Computed values

P4/nmm LaOF(001) on P63/mmc Ti(10-10)
functional: r²SCAN+rVV10
remark: an idealized interface; this method failed its lab check
ion-relaxed inverse interfacial capacitance C$_{i}$⁻¹: -0.1 m²/F
relaxed-ion EOT penalty: 0.0 Å

cubic HfO$_{2}$(110) (distorted by relaxation) on a cubic RuAl(110) substrate
functional: r²SCAN+rVV10
remark: it rests on a soft mode; an idealized interface; this method failed its lab check
ion-relaxed inverse interfacial capacitance C$_{i}$⁻¹: 1.0 m²/F
relaxed-ion EOT penalty: 0.3 Å

tetragonal LaOCl(001) on a tetragonal Mo$_{2}$N(001) substrate
functional: r²SCAN+rVV10
remark: an idealized interface; this method failed its lab check
ion-relaxed inverse interfacial capacitance C$_{i}$⁻¹: -1.3 m²/F
relaxed-ion EOT penalty: -0.4 Å

trigonal La$_{2}$O$_{3}$(0001) on a hexagonal Ti(0001) substrate
functional: r²SCAN+rVV10
remark: an idealized interface; this method failed its lab check
ion-relaxed inverse interfacial capacitance C$_{i}$⁻¹: -1.5 m²/F
relaxed-ion EOT penalty: -0.5 Å

R-3m YOF(0001) on monolayer HfSe2
functional: r²SCAN+rVV10
remark: an idealized interface; this method failed its lab check
ion-relaxed inverse interfacial capacitance C$_{i}$⁻¹: 6.6 m²/F
relaxed-ion EOT penalty: 2.3 Å